Calculated properties

crystal & symmetry & case & theory & remark & result \\
\hline
kyanite-type Al2GeO5 & P-1 & - & r²SCAN & - & vibrational free energy (50 K) 89 meV/atom; vibrational free energy (100 K) 89 meV/atom; vibrational free energy (200 K) 84 meV/atom; vibrational free energy (298 K) 75 meV/atom; vibrational free energy (600 K) 14 meV/atom; vibrational free energy (1000 K) -119 meV/atom \\
orthorhombic NH₃SO₃ & Pbca & - & r2SCAN+rVV10 & - & volume 9.1 Å³/atom \\
monoclinic LiSb₃O₈ & P2₁/c & - & r²SCAN & - & static dielectric constant 11.3 \\
cubic InCu₄Y & F4̄3m & - & r²SCAN & - & mean Bader charge (Y) 1.64 e; mean Bader charge (Cu) -0.37 e; mean Bader charge (In) -0.15 e \\
monoclinic Ga₂Ba₂Ge & C2/m & - & r²SCAN & - & reflectance (450 nm) 43 %; reflectance (550 nm) 45 %; reflectance (633 nm) 44 %; reflectance (650 nm) 43 % \\
monoclinic Pd₃Ba₅ & C2/m & - & r²SCAN & - & plasma frequency 1.74 eV; rms Fermi velocity 2.59 ×10⁵ m/s; resistivity times mean free path 44.9 ×10⁻¹⁶ Ω m²; lowest plasma frequency 1.69 eV; highest plasma frequency 1.80 eV; resistivity times mean free path along best axis 42.5 ×10⁻¹⁶ Ω m² \\
monoclinic Sn₂SrBaSe₄ & P2/m & - & OFR2 & - & volume 29.8 Å³/atom \\
NiAl(111) [Pm3̄m] on Si₂N₂O(110) [Cmc2₁], lattice match 2 & - & - & r2SCAN+rVV10 with HSE06 band edges & this method failed a lab check: a barrier's change between two metals on one substrate & electron barrier 3.51 eV; hole barrier 3.14 eV \\
monoclinic Ni₇Ta₂ & C2/m & (1 1 1̄)-oriented surface, treated as non-magnetic & r²SCAN & - & surface energy 2.72 J/m2 \\
double perovskite OsYSr₂O₆ & - & - & r²SCAN & without LO-TO splitting & highest zone-center phonon 784 cm-1 \\
Ca2AlGaNb2O10 & C2 & - & r2SCAN+D3(BJ) & - & electron effective mass 1.06 m_e \\
triclinic GaIn₂AgTe₃Se₂ & P1 & - & r2SCAN+rVV10 & - & bulk modulus 36 GPa \\
Ibam SiSe2(010) on Pbam PbZrO3(001) & - & - & r2SCAN+rVV10 with HSE06 band edges & - & valence offset (film less substrate) -1.05 eV; conduction offset (film less substrate) -1.93 eV \\
cubic RhMg₂Ca₆ & Fm3̄m & - & r²SCAN & - & plasma frequency 3.46 eV; rms Fermi velocity 4.91 ×10⁵ m/s; resistivity times mean free path 21.5 ×10⁻¹⁶ Ω m² \\
RbAuPSeS2 & C2/m & - & r2SCAN+rVV10 & - & field gradient Vzz (Se) 50.8 ×10²¹ V/m²; field gradient's asymmetry (Se) 0.14; field gradient Vzz (S) 17.1 ×10²¹ V/m²; field gradient's asymmetry (S) 0.94; quadrupole coupling size (S) 28.7 MHz; highest NQR line (S) 16.4 MHz \\
orthorhombic triiron boride & Pnma & calculated at 300 K & r²SCAN & - & frequency below which heat is carried (50%) 97 cm-1; frequency below which heat is carried (90%) 204 cm-1 \\